{"compound": "InGa3P2As2", "space_group": "R3m, no. 160", "method": "r2SCAN+SOC", "unit-cell volume (hexagonal axes) [Å³]": 547.8, "number of formula units Z": 3}
{"compound": "Ba4Cd", "space_group": "P-1, no. 2", "method": "GGA-PBEsol", "unit-cell volume (Z = 1) [Å³]": 243.4}
{"compound": "In5Ga3N8", "space_group": "Cm, no. 8", "method": "r2SCAN+rVV10", "unit-cell volume [Å³]": 441.5, "number of formula units Z": 2}
{"compound": "Mg4Ni3Cu", "space_group": "C2/m, no. 12", "method": "EAM (force field)", "unit-cell volume (16 atoms) [Å³]": 269.8}
{"compound": "BaIrPtO6", "space_group": "P312, no. 149", "method": "r²SCAN", "unit-cell volume (9 atoms) [Å³]": 138.7, "volume per atom [Å³]": 15.42}
{"compound": "WMoNi2", "space_group": "Pmm2, no. 25", "method": "PET-OMat-S (machine-learned potential)", "unit-cell volume [Å³]": 52.89, "number of atoms in the cell": 4}
{"compound": "iron palladium", "space_group": "P-6m2, no. 187", "method": "PBE+D2", "unit-cell volume [Å³]": 26.86, "number of formula units Z": 1}
{"compound": "MgTe", "space_group": "F-43m", "method": "PET-OMat-S (machine-learned potential)", "unit-cell volume [Å³]": 276.3, "number of formula units Z": 4}
{"compound": "HfZrN2O", "space_group": "I4mm, no. 107", "method": "GGA-PBEsol", "unit-cell volume [Å³]": 172.8, "number of atoms in the cell": 10}
{"compound": "C14 CaMg2", "method": "GGA-PBE", "unit-cell volume (12 atoms) [Å³]": 338.9}
{"compound": "TlNbSe3", "space_group": "Pnma, no. 62", "method": "r2SCAN+rVV10", "unit-cell volume (20 atoms) [Å³]": 511.4, "volume per atom [Å³]": 25.57}
{"compound": "CoNi8", "space_group": "I4/mmm", "method": "r²SCAN", "unit-cell volume [Å³]": 189.4, "number of atoms in the cell": 18, "volume per atom [Å³]": 10.52}
{"compound": "La2BiH3", "space_group": "C2/m, no. 12", "method": "HSE", "unit-cell volume (Z = 4) [Å³]": 459.8, "volume per atom [Å³]": 19.16}
{"compound": "ZrNiSi2", "space_group": "P4/nmm, no. 129", "method": "GGA-PBEsol", "unit-cell volume (Z = 2) [Å³]": 118.8, "volume per atom [Å³]": 14.86}
{"compound": "CuPdO2", "space_group": "I4122, no. 98", "method": "r²SCAN", "unit-cell volume [Å³]": 185.3, "number of atoms in the cell": 16, "volume per atom [Å³]": 11.58}
{"compound": "TaNbW10", "space_group": "P-1, no. 2", "method": "HISS+SOC", "unit-cell volume (12 atoms) [Å³]": 193.2, "volume per atom [Å³]": 16.10}
{"compound": "CsNi2As2", "space_group": "I4/mmm, no. 139", "method": "r2SCAN+rVV10", "unit-cell volume [Å³]": 223.0, "number of atoms in the cell": 10}
{"compound": "SrZnBiH", "space_group": "P3m1, no. 156", "method": "GGA-PBEsol", "unit-cell volume (4 atoms) [Å³]": 86.74}
{"compound": "PbMg4Fe3P16O48", "space_group": "P-1, no. 2", "method": "r2SCAN+U", "unit-cell volume [Å³]": 898.6, "number of formula units Z": 1}
{"compound": "Nb2RuIrGe2", "space_group": "Pmc21", "method": "r²SCAN", "unit-cell volume [Å³]": 186.2, "number of formula units Z": 2}
{"compound": "PdTa2S4Se2", "space_group": "C2/m, no. 12", "method": "SCAN+rVV10", "unit-cell volume (Z = 2) [Å³]": 366.4, "volume per atom [Å³]": 20.36}
{"compound": "ZrNbN2", "space_group": "Pmmn, no. 59", "method": "PET-OMAD-S (machine-learned potential)", "unit-cell volume (8 atoms) [Å³]": 88.97}
{"compound": "BaPbF6", "space_group": "R-3", "method": "r2SCAN+rVV10", "unit-cell volume (hexagonal axes, Z = 3) [Å³]": 350.6}
{"compound": "CoPtPdNi", "space_group": "Pmmm, no. 47", "method": "PET-OMat-S (machine-learned potential)", "unit-cell volume [Å³]": 53.20, "number of formula units Z": 1}
{"compound": "CsSn", "space_group": "I-4, no. 82", "method": "r²SCAN", "unit-cell volume (Z = 8) [Å³]": 848.5}
{"compound": "TaPt", "space_group": "Pmma, no. 51", "method": "optB88-vdW", "unit-cell volume (Z = 2) [Å³]": 65.84}
{"compound": "ZrTe2S", "space_group": "P21/m, no. 11", "method": "r2SCAN+D3(BJ)", "unit-cell volume (Z = 2) [Å³]": 206.1, "volume per atom [Å³]": 25.77}
{"compound": "CaZrO2F2", "space_group": "R3m, no. 160", "method": "revPBE", "unit-cell volume (hexagonal axes, Z = 3) [Å³]": 235.4}
{"compound": "Zr4PtZn", "space_group": "Cmmm, no. 65", "method": "r²SCAN", "unit-cell volume (Z = 2) [Å³]": 242.8, "volume per atom [Å³]": 20.24}
{"compound": "NbMo2Ga", "space_group": "Fm-3m, no. 225", "method": "r²SCAN", "unit-cell volume [Å³]": 253.3, "number of formula units Z": 4}
{"compound": "K3SeF", "space_group": "Pnma, no. 62", "method": "r2SCAN+rVV10", "unit-cell volume (Z = 4) [Å³]": 519.2}
{"compound": "monoclinic hafnium oxide", "method": "GGA-PBE", "unit-cell volume (Z = 4) [Å³]": 142.0}